{"compound": "perovskite KMgF3", "space_group": "Pm-3m", "system": "ε_biax = +2.4% in the (001) plane", "method": "HSE06", "calculated band gap [eV]": 9.25}